First-principles data

formula	symmetry	functional	result
SnSi3O8	C2	PBEsol	unit-cell volume 375.2 Å³; number of formula units Z 2
VRu2	Immm, No. 71	PBEsol	unit-cell volume 79.78 Å³; number of atoms in the cell 6
MgZn7Te8	I-42m	PBEsol	unit-cell volume (32 atoms) 915.0 Å³; volume per atom 28.59 Å³
NbMo2SiC4	P3m1, No. 156	r2SCAN	unit-cell volume (Z = 1) 98.28 Å³; volume per atom 12.28 Å³
Ca8Te3SeH8	C2/m, No. 12	r2SCAN	unit-cell volume 741.0 Å³; number of atoms in the cell 40
Mn2PtBr8	C2/m, No. 12	r2SCAN+U+rVV10	unit-cell volume (22 atoms) 648.8 Å³; volume per atom 29.49 Å³
YNiGe	P63/mmc, No. 194	r2SCAN	unit-cell volume 109.8 Å³; number of formula units Z 2; volume per atom 18.29 Å³
AgInSn	P3m1, No. 156	LDA	unit-cell volume (Z = 1) 66.01 Å³; volume per atom 22.00 Å³
MgZn2Cl6	C2/m	r2SCAN+rVV10	unit-cell volume (Z = 2) 384.0 Å³
HgSbP	Cm, No. 8	rVV10	unit-cell volume (6 atoms) 174.8 Å³; volume per atom 29.13 Å³
BaCa3Rh8In4	R-3m	PBEsol	unit-cell volume (hexagonal axes) 1098 Å³; number of atoms in the cell 48; volume per atom 22.87 Å³
BaZn2P2	I4/mmm	PBEsol	unit-cell volume (Z = 2) 205.3 Å³
NpS4Cl4	C2/m, No. 12	r2SCAN+rVV10	unit-cell volume (Z = 2) 492.8 Å³; volume per atom 27.38 Å³
RuSb4	C2221, No. 20	optB88-vdW	unit-cell volume 543.9 Å³; number of atoms in the cell 20
CsKH2Br4	I422, No. 97	SCAN	unit-cell volume 503.6 Å³; number of formula units Z 2; volume per atom 31.48 Å³
YGa2	P6/mmm	PBE	unit-cell volume (Z = 1) 63.36 Å³
Magnéli phase V4O7	-	r2SCAN+U	unit-cell volume 223.3 Å³; number of formula units Z 2
rock-salt AgBr	Fm-3m, No. 225	PBEsol	unit-cell volume (Z = 4) 182.9 Å³
CrP2	P63/mmc, No. 194	B3LYP	unit-cell volume 88.09 Å³; number of atoms in the cell 6
Mg6AlSn	P-6m2, No. 187	PBE	unit-cell volume 175.3 Å³; number of formula units Z 1; volume per atom 21.92 Å³
NaLiNb2O6	R3, No. 146	PBE	unit-cell volume (hexagonal axes, 30 atoms) 352.8 Å³
Hf2AlN	R-3m	r2SCAN	unit-cell volume (hexagonal axes) 187.2 Å³; number of formula units Z 3
TaGeSi	F222	SevenNet-l3i5 (machine-learned potential)	unit-cell volume 377.5 Å³; number of formula units Z 8; volume per atom 15.73 Å³
Cr2MnIrN	Pmm2	r2SCAN	unit-cell volume (5 atoms) 60.05 Å³; volume per atom 12.01 Å³
Al2InGaP4	P-42m	PBEsol	unit-cell volume 172.0 Å³; number of atoms in the cell 8
wurtzite ZnO	P63mc	SevenNet-l3i5 (machine-learned potential)	unit-cell volume (Z = 2) 49.66 Å³
PRhF6	R-3, No. 148	SevenNet-0 (machine-learned potential)	unit-cell volume (hexagonal axes) 308.3 Å³; number of atoms in the cell 24
V2B2N2(BF4)F3	P-6c2, No. 188	r2SCAN+U+rVV10	unit-cell volume 717.4 Å³; number of formula units Z 4
SrCaHgF6	Imm2, No. 44	TM	unit-cell volume 263.8 Å³; number of formula units Z 2
cubic diamond (C)	-	PBEsol	unit-cell volume 44.78 Å³; number of atoms in the cell 8; volume per atom 5.598 Å³
Ru4Fe2NiAl7	C2/m, No. 12	PBEsol	unit-cell volume 352.8 Å³; number of atoms in the cell 28
Rb2MnSnO3	Pnma, No. 62	PBE+U	unit-cell volume (28 atoms) 684.9 Å³